Calculated properties

1. Ca3SiO (Pm-3m), holes: r²SCAN with spin–orbit coupling (remark: The undoped crystal's own electrons and holes change the coefficient by 10 μV/K or more up to 10¹⁸ per cm³ at 300 K, up to 10¹⁹ at 600 K and up to 10¹⁹ at 900 K, and the second set's often at heavier doping and lower temperature too. Those values hang on the gap, and on giving electrons and holes the same relaxation time. r2SCAN usually makes a gap too narrow. HSE06 gives these bands a gap of 0.46 eV) Seebeck coefficient at 900 K and a carrier concentration of 1e+18 cm⁻³ 55 μV K⁻¹, Seebeck coefficient at 900 K and a carrier concentration of 1e+19 cm⁻³ 141 μV K⁻¹, Seebeck coefficient at 900 K and a carrier concentration of 1e+20 cm⁻³ 159 μV K⁻¹, Seebeck coefficient at 900 K and a carrier concentration of 1e+21 cm⁻³ 67 μV K⁻¹
2. LaNi4Pd (Cmmm): r²SCAN modulus of elasticity in shear 60.1 GPa, Young's modulus E 158 GPa, Poisson ratio 0.32, calculated density 8.93 g/cm³, bulk modulus B 143 GPa, universal elastic anisotropy index 0.27
3. Li2AgAsSe2S2 (Fmm2, No. 42): GGA-PBEsol directionally averaged hole effective mass (harmonic mean) 1.198 m_0, shear modulus (VRH average) 11.47 GPa, isotropic Young's modulus in the Voigt–Reuss–Hill (VRH) scheme 31.26 GPa, maximum phonon frequency at Γ (simulation cell) 435.4 cm⁻¹, Li2AgAsS4–Li2AgAsSe4 mixing energy (I-42m endmembers as reference) 3.407 meV atom⁻¹, ν_H 0.363
4. PtF4 (Fdd2, No. 43): r²SCAN phonon contribution to the Helmholtz free energy (T = 50 K) 59 meV atom⁻¹, phonon contribution to the Helmholtz free energy (T = 100 K) 56 meV atom⁻¹, phonon contribution to the Helmholtz free energy (T = 200 K) 44 meV atom⁻¹, phonon contribution to the Helmholtz free energy (T = 298 K) 23 meV atom⁻¹, phonon contribution to the Helmholtz free energy (T = 600 K) -77 meV atom⁻¹, phonon contribution to the Helmholtz free energy (T = 1000 K) -265 meV atom⁻¹
5. Mn(SO4)2 (R3, No. 146): r²SCAN+U d_NN(S–O) 1.41 Å, d_NN(Mn–O) 1.86 Å
6. Al13C2 (R-3m): r²SCAN single-crystal elastic constant C33 133.5 GPa, single-crystal elastic constant C44 23.55 GPa, ν_H 0.340, polycrystalline longitudinal sound velocity 7.298 km/s, polycrystalline shear wave velocity 3.596 km/s, Debye characteristic temperature from elastic data 438.0 K
7. non-crystalline Ta0.54Hf0.25Zr0.21O2.27: r²SCAN+rVV10 (remark: a learned potential made the glass; this method failed its lab check; its conductivities tend to be low) Allen-Feldman thermal conductivity at 100 K 0.380 W/(m K), Allen-Feldman thermal conductivity at 150 K 0.519 W/(m K), Allen-Feldman thermal conductivity at 200 K 0.623 W/(m K), Allen-Feldman thermal conductivity at 250 K 0.701 W/(m K), Allen-Feldman thermal conductivity at 400 K 0.833 W/(m K), Allen-Feldman thermal conductivity at 500 K 0.876 W/(m K)
8. Sc2MnAlC (P4/mmm, No. 123): r²SCAN T_MF 1780 K, spin-wave bandwidth 363 meV, maximum magnon velocity 120 km/s